First-principles data

BaCaAsH (P63mc) | r²SCAN | electron band mass: 1.10 m_0
As2CuLa2MnO2 (P-4m2, no. 115) | r²SCAN | 450 nm reflectance: 35 % | 550 nm reflectance: 32 % | 633 nm reflectance: 29 % | 650 nm reflectance: 28 %
AuBaO4 (P-1, no. 2), cell parameters taken from BaCuO4 | GGA-PBEsol (remark: without LO-TO splitting) | highest Γ-point phonon frequency: 1171 1/cm
FO3V2 (Amm2, no. 38) | HSE06 | max. abs. magnetic moment per V atom (within atomic spheres): 1.50 μ_B
AsI3S24 (R3m, no. 160) | r2SCAN+rVV10 | Vzz at the As nucleus: -12.0 ×10²¹ V/m² | EFG asymmetry (As): 0.00 | magnitude of CQ(As): 89.9 MHz | highest As NQR frequency: 45.0 MHz | Vzz at the I nucleus: 86.7 ×10²¹ V/m² | EFG asymmetry (I): 0.01
AsScSr (P4/nmm, no. 129) | r2SCAN+rVV10 | Drude plasma energy ħΩ_p: 2.31 eV | Fermi-surface rms average of vF: 3.27 ×10⁵ m/s | resistivity–mean free path product (ρλ): 33.4 ×10⁻¹⁶ Ω m² | plasma frequency along the direction where it is lowest: 2.06 eV | largest principal value of ωp: 2.43 eV | resistivity–mean free path product along the best axis: 27.9 ×10⁻¹⁶ Ω m²
IrRhScSi2 (I-4m2, no. 119) | PBEsol + spin-orbit coupling | bulk resistivity at room temperature: 19 μΩ cm
P6/mmm MgB2(10-11) on Pnma YScO3(100) | r2SCAN+rVV10 | shortest interatomic distance across the interface: 1.46 angstrom | interface dipole Δ: 0.61 eV